DFT results

[r²SCAN] Zr3O (space group R-3c), bismuth substituting for zirconium (Bi_{Zr}), 1 out of 24: near-Fermi-level density of states (DOS, window half-width ≈ 0.4 eV) = 0.597 states/eV per atom
[BEEF-vdW] Zn2Co2Cr (space group I4/mmm): near-Fermi-level density of states (DOS, window half-width ≈ 0.4 eV) = 0.822 states/eV per atom
[r2SCAN+rVV10] CrFeRh4Ga2 (space group P4/mmm), Ir substituting for Rh, 1 in 16: near-Fermi-level density of states (DOS, window half-width ≈ 0.4 eV) = 0.450 states/eV per atom, spin polarization around the Fermi energy = 46.97 %, net spin magnetic moment per cell = 32.06 μ_B, maximum local spin moment = 3.454 μ_B
[PBEsol+SOC] HfFeSb2 (space group P-3m1): near-Fermi-level density of states (DOS, window half-width ≈ 0.4 eV) = 0.656 states/eV per atom
[HSE06] Ti5MnIr6 (space group P2/m), Ta substituting for Ti (next to 8 Ir and 4 Ti), 1 in 10 (remark: not the ground state): near-Fermi-level density of states (DOS, window half-width ≈ 0.4 eV) = 0.358 states/eV per atom, spin polarization around the Fermi energy = -7.91 %, net spin magnetic moment per cell = 9.939 μ_B, maximum local spin moment = 4.280 μ_B
[BLYP] Y4LaSe5 (space group R-3m): near-Fermi-level density of states (DOS, window half-width ≈ 0.4 eV) = 0.541 states/eV per atom
[r²SCAN] Nb2MoWPt2Al10 (space group Fmm2), at 2.5 GPa: near-Fermi-level density of states (DOS, window half-width ≈ 0.4 eV) = 0.410 states/eV per atom
[TM] NiCoFe2B4 (space group Pm), Pm configuration: near-Fermi-level density of states (DOS, window half-width ≈ 0.4 eV) = 0.441 states/eV per atom, spin polarization around the Fermi energy = -3.70 %, maximum local spin moment = 1.080 μ_B
[HSE06] Nb6Ti7 (space group R-3m) (remark: doubtful: it relaxed to a cell whose proportions differ from the given one's by over 8%): near-Fermi-level density of states (DOS, window half-width ≈ 0.4 eV) = 0.987 states/eV per atom
[LDA] AgCu3Ni (space group Cm): near-Fermi-level density of states (DOS, window half-width ≈ 0.4 eV) = 0.517 states/eV per atom
[PBEsol] Sn5Ge7 (space group Cm), antimony substituting for tin (Sb_{Sn}) (site 2 of 5), 1 out of 10: near-Fermi-level density of states (DOS, window half-width ≈ 0.4 eV) = 0.217 states/eV per atom
[PBEsol] Zn3Pd2Ce (space group P6/mmm), nickel substituting for zinc (Ni_{Zn}), 1 out of 18: near-Fermi-level density of states (DOS, window half-width ≈ 0.4 eV) = 1.830 states/eV per atom, spin polarization around the Fermi energy = 42.23 %, net spin magnetic moment per cell = 4.828 μ_B, maximum local spin moment = 0.623 μ_B
[TM] Hf3TiP4 (space group P3m1): near-Fermi-level density of states (DOS, window half-width ≈ 0.4 eV) = 0.313 states/eV per atom
[rVV10] PtTiSTe3 (space group P3m1), phosphorus substituting for sulfur (P_{S}), 1 out of 4: near-Fermi-level density of states (DOS, window half-width ≈ 0.4 eV) = 0.548 states/eV per atom, net spin magnetic moment per cell = 0.000 μ_B, maximum local spin moment = 0.000 μ_B
[HSE06] Nb2NiS4Se2, antimony substituting for sulfur (Sb_{S}) (next to 3 Nb) in a sheet, 1 out of 12: near-Fermi-level density of states (DOS, window half-width ≈ 0.4 eV) = 0.177 states/eV per atom
[HSE06] MoCu7Au8 (space group Cmmm), distant pair: near-Fermi-level density of states (DOS, window half-width ≈ 0.4 eV) = 0.323 states/eV per atom
[r2SCAN+SOC] ordered Hf0.5Zr0.5Ge (space group R-3m), neutral zirconium vacancy (V_{Zr}), 28-atom host supercell: near-Fermi-level density of states (DOS, window half-width ≈ 0.4 eV) = 0.321 states/eV per atom
[r2SCAN+SOC] In5GaAs2Bi4 (space group C2): near-Fermi-level density of states (DOS, window half-width ≈ 0.4 eV) = 0.095 states/eV per atom
[BEEF-vdW] TiPd3La2Ge4 (space group C222): near-Fermi-level density of states (DOS, window half-width ≈ 0.4 eV) = 0.527 states/eV per atom
[r2SCAN+SOC] Ta3Ti3C2N4 (space group P3m1): near-Fermi-level density of states (DOS, window half-width ≈ 0.4 eV) = 0.355 states/eV per atom
[HSE12s] Ni2CoMgC (space group P4/mmm), neutral carbon vacancy (V_{C}), 30-atom host supercell: near-Fermi-level density of states (DOS, window half-width ≈ 0.4 eV) = 0.256 states/eV per atom
[r²SCAN] Ru2Mn4Nb5Hf (space group I4mm), distant pair: near-Fermi-level density of states (DOS, window half-width ≈ 0.4 eV) = 0.436 states/eV per atom, energy change ΔE on forming the pair from isolated defects = -0.162 eV
[WC] FeNb3Ta2 (space group Cm): near-Fermi-level density of states (DOS, window half-width ≈ 0.4 eV) = 0.933 states/eV per atom, spin polarization around the Fermi energy = 0.92 %, maximum local spin moment = 0.686 μ_B
[PBEsol] CsCl-type RuTi, erbium substituting for titanium (Er_{Ti}), 1 out of 16: near-Fermi-level density of states (DOS, window half-width ≈ 0.4 eV) = 0.420 states/eV per atom, spin polarization around the Fermi energy = -29.60 %, net spin magnetic moment per cell = 2.757 μ_B, maximum local spin moment = 2.725 μ_B
[r2SCAN+D3(BJ)] Sn3VSe8 (space group P-3m1): near-Fermi-level density of states (DOS, window half-width ≈ 0.4 eV) = 0.288 states/eV per atom, spin polarization around the Fermi energy = 69.70 %, maximum local spin moment = 1.644 μ_B
[HSE06] Pd2LaLi2 (space group Fmmm): near-Fermi-level density of states (DOS, window half-width ≈ 0.4 eV) = 0.343 states/eV per atom, maximum zone-centre phonon frequency ω_max of the modelled cell = 382.2 cm^-1
[rSCAN] Ga2In2N3As (space group Cm): near-Fermi-level density of states (DOS, window half-width ≈ 0.4 eV) = 0.104 states/eV per atom
[PBEsol] RhPd3Y2Ge4 (space group P-4m2): near-Fermi-level density of states (DOS, window half-width ≈ 0.4 eV) = 0.480 states/eV per atom
[LDA] In2Co (space group Fddd): near-Fermi-level density of states (DOS, window half-width ≈ 0.4 eV) = 0.946 states/eV per atom
[WC] AlAu5 (space group Pmmn) (remark: doubtful): near-Fermi-level density of states (DOS, window half-width ≈ 0.4 eV) = 0.271 states/eV per atom
[optB86b-vdW] Sn4Ge7C5 (space group Pm): near-Fermi-level density of states (DOS, window half-width ≈ 0.4 eV) = 0.274 states/eV per atom
[rev-vdW-DF2] corundum-type Ti2O3 (space group R-3c), F substituting for O, 16.7% F: near-Fermi-level density of states (DOS, window half-width ≈ 0.4 eV) = 0.425 states/eV per atom